Simulation summary

intermetallic Rh₄Pt₅Zn in P4/mmm by DFT (r2SCAN) -> E above hull 32 meV atom⁻¹, atomization energy per atom 5.29 eV/atom, total DOS at the Fermi energy 1.25 per eV per atom, bare Sommerfeld coefficient 29.5 mJ/(mol K²), ρ_calc 16.66 g/cc, formation enthalpy with spin-orbit coupling -0.131 eV/atom
intermetallic ZrAuZn₁₁ in C2/m by DFT (r2SCAN) -> E above hull 19 meV atom⁻¹, atomization energy per atom 2.12 eV/atom, total DOS at the Fermi energy 0.21 per eV per atom, bare Sommerfeld coefficient 6.4 mJ/(mol K²), ρ_calc 8.59 g/cc, formation enthalpy with spin-orbit coupling -0.180 eV/atom
silver cobalt fluoride (Ag₂Co₂F₇) in I4₁/amd by r2SCAN+U -> E above hull 0.0 meV atom⁻¹, total DOS at the Fermi energy 0.50 per eV per atom, bare Sommerfeld coefficient 12.9 mJ/(mol K²), ρ_calc 5.45 g/cc
nickel molybdenum oxide (Ni₂Mo₃O₈) in P6₃mc by r2SCAN+U -> equilibrium volume at 300 K 11.02 Å³/atom, mass density at 300 K 6.18 g/cc, static bulk modulus 190 GPa, inverse compressibility at 0 K 184 GPa, inverse compressibility at 300 K 183 GPa, isobaric heat capacity at 300 K 239 J/(mol K)
tantalum ruthenium aluminum carbide (Ta₃RuAl₂C) in Fd3̄m by DFT (r2SCAN) -> E above hull 0.0 meV atom⁻¹, atomization energy per atom 7.13 eV/atom, total DOS at the Fermi energy 0.29 per eV per atom, bare Sommerfeld coefficient 4.76 mJ/(mol K²), ρ_calc 11.85 g/cc, formation enthalpy with spin-orbit coupling -0.713 eV/atom
Mg4Ag2Au in R-3m by DFT (r2SCAN) -> E above hull 75 meV atom⁻¹, atomization energy per atom 2.55 eV/atom, total DOS at the Fermi energy 0.25 per eV per atom, bare Sommerfeld coefficient 4.20 mJ/(mol K²), ρ_calc 6.17 g/cc, formation enthalpy with spin-orbit coupling -0.273 eV/atom
intermetallic Ba₃Mg₇Zn₂ in R3̄m by DFT (r2SCAN) -> E above hull 25 meV atom⁻¹, atomization energy per atom 1.85 eV/atom, total DOS at the Fermi energy 0.70 per eV per atom, bare Sommerfeld coefficient 19.9 mJ/(mol K²), ρ_calc 3.33 g/cc
chalcopyrite MgSiAs₂ by DFT (PBEsol) -> directionally averaged linear coefficient of thermal expansion (CTE) at 300 K 2.882 ppm/K, macroscopic Grüneisen parameter at 300 K 0.337, constant-pressure heat capacity at 300 K 89.12 J/(mol K), standard entropy at 298.15 K 118.96 J/(mol K)
copper chromium telluride (Cu₂CrTe₄) in I4̄2m by r2SCAN+rVV10 -> vib. entropy (50 K) 58.8 J/(mol K), vib. entropy (100 K) 130.9 J/(mol K), vib. entropy (200 K) 231.0 J/(mol K), vib. entropy (298 K) 296.8 J/(mol K), vib. entropy (600 K) 415.8 J/(mol K), vib. entropy (1000 K) 504.7 J/(mol K)
intermetallic Ti₄RhPd in Cmmm by DFT (r2SCAN) -> E above hull 13 meV atom⁻¹, atomization energy per atom 5.26 eV/atom, total DOS at the Fermi energy 0.65 per eV per atom, bare Sommerfeld coefficient 9.24 mJ/(mol K²), ρ_calc 7.12 g/cc
ThPt4Ge12 in Im-3 by DFT (r2SCAN) -> E above hull 17 meV atom⁻¹, atomization energy per atom 4.82 eV/atom, total DOS at the Fermi energy 0.41 per eV per atom, bare Sommerfeld coefficient 16.7 mJ/(mol K²), ρ_calc 9.74 g/cc, formation enthalpy with spin-orbit coupling -0.385 eV/atom [experiment: Sommerfeld coefficient 35 mJ/(mol K²) (filled skutterudite, polycrystal)]
intermetallic YZr in Cmcm by DFT (r2SCAN) -> E above hull 75 meV atom⁻¹, atomization energy per atom 4.83 eV/atom, total DOS at the Fermi energy 1.01 per eV per atom, bare Sommerfeld coefficient 4.74 mJ/(mol K²), ρ_calc 5.36 g/cc